Ca3Ag2In (P4/mmm) / r²SCAN / energy above hull 22 meV/atom / cohesive energy 2.78 eV/atom / states at Fermi level 0.58 per eV per atom / unenhanced Sommerfeld coefficient 8.16 mJ/(mol K²) / density 4.78 g/cm³
NiPt5Te12 (C2/m) / r2SCAN+rVV10 / energy above hull 15 meV/atom / cohesive energy 4.02 eV/atom / states at Fermi level 0.31 per eV per atom / unenhanced Sommerfeld coefficient 13.0 mJ/(mol K²) / density 9.17 g/cm³ / formation energy with spin-orbit coupling -0.361 eV/atom
Hf2ZrTi3N6 (C2/m) / r²SCAN / energy above hull 59 meV/atom / cohesive energy 6.99 eV/atom / states at Fermi level 0.38 per eV per atom / unenhanced Sommerfeld coefficient 10.8 mJ/(mol K²) / density 8.77 g/cm³ / formation energy with spin-orbit coupling -1.887 eV/atom
TaMnSi2 (Immm) / r²SCAN / energy above hull 20 meV/atom / cohesive energy 5.58 eV/atom / states at Fermi level 0.36 per eV per atom / unenhanced Sommerfeld coefficient 3.44 mJ/(mol K²) / density 9.13 g/cm³ / formation energy with spin-orbit coupling -0.452 eV/atom
Tl2SnAs2S6 (P-3) / r2SCAN+rVV10 / isochoric heat capacity (50 K) 107 J/(mol K) / isochoric heat capacity (100 K) 173 J/(mol K) / isochoric heat capacity (200 K) 233 J/(mol K) / isochoric heat capacity (298 K) 253 J/(mol K) / isochoric heat capacity (600 K) 268 J/(mol K) / isochoric heat capacity (1000 K) 273 J/(mol K)
alpha-Bi2Se3 / r2SCAN+rVV10 / vibrational entropy (50 K) 42.5 J/(mol K) / vibrational entropy (100 K) 101.5 J/(mol K) / vibrational entropy (200 K) 179.0 J/(mol K) / vibrational entropy (298 K) 227.0 J/(mol K) / vibrational entropy (600 K) 313.0 J/(mol K) / vibrational entropy (1000 K) 376.5 J/(mol K) [lab value: standard entropy = 57.3 cal/(mol K) (298 K)]
Nb12MoW3 (I4/mmm), +1% biaxial strain in the (001) plane, other dimensions held / PBEsol+DMFT / electronic heat capacity coefficient γ 47.66 mJ/(mol K²)
La2SF4 (R-3m) / r²SCAN / vibrational entropy (50 K) 16.1 J/(mol K) / vibrational entropy (100 K) 57.4 J/(mol K) / vibrational entropy (200 K) 137.9 J/(mol K) / vibrational entropy (298 K) 196.7 J/(mol K) / vibrational entropy (600 K) 312.2 J/(mol K) / vibrational entropy (1000 K) 399.7 J/(mol K)
Sr4Au2Zn (R-3m) / r²SCAN / energy above hull 54 meV/atom / cohesive energy 2.71 eV/atom / states at Fermi level 0.92 per eV per atom / unenhanced Sommerfeld coefficient 15.12 mJ/(mol K²) / density 5.71 g/cm³ / formation energy with spin-orbit coupling -0.511 eV/atom
Sr2PdGa5 (Cmcm) / r²SCAN / energy above hull 84 meV/atom / cohesive energy 3.29 eV/atom / states at Fermi level 0.25 per eV per atom / unenhanced Sommerfeld coefficient 4.64 mJ/(mol K²) / density 6.01 g/cm³
Ni2Ge (P-62m) / PBEsol+DMFT / electronic heat capacity coefficient γ 2.847 mJ/(mol K²)
Zr2GeTe (P6_3/mmc) / r2SCAN, harmonic / ratio of the lowest phonon gap's upper edge to its lower (1 if there is no gap) by r2SCAN 1.14 / zero-point energy by r2SCAN 30.0 meV per atom / vibrational entropy at 298 K by r2SCAN 135.6 J/(mol K)
Y5In3 (Cmmm) / r²SCAN / energy above hull 94 meV/atom / cohesive energy 3.94 eV/atom / states at Fermi level 0.67 per eV per atom / unenhanced Sommerfeld coefficient 12.64 mJ/(mol K²) / density 5.78 g/cm³
Sc6RhAs2 (P-62m) / r²SCAN / energy above hull 21 meV/atom / cohesive energy 4.89 eV/atom / states at Fermi level 0.50 per eV per atom / unenhanced Sommerfeld coefficient 10.53 mJ/(mol K²) / density 4.78 g/cm³
BaAu2GeS4 (I222) / r2SCAN+rVV10 / vibrational entropy (50 K) 60.0 J/(mol K) / vibrational entropy (100 K) 128.0 J/(mol K) / vibrational entropy (200 K) 228.8 J/(mol K) / vibrational entropy (298 K) 299.2 J/(mol K) / vibrational entropy (600 K) 432.0 J/(mol K) / vibrational entropy (1000 K) 532.8 J/(mol K)
SrTeO4 (Pbcn) / r2SCAN, harmonic, at constant volume / harmonic heat capacity at 298 K by r2SCAN 112.8 J/(mol K)